{"formula": "Hf5N4", "sg": "No. 166", "case": "isolated Ti impurity", "xc": "r²SCAN", "solution energy of Ti relative to its pure element [eV]": -0.47, "Ti dissolution enthalpy under solute-saturated conditions [eV]": 0.07, "volume change per Ti solute atom [Å³]": -2.8}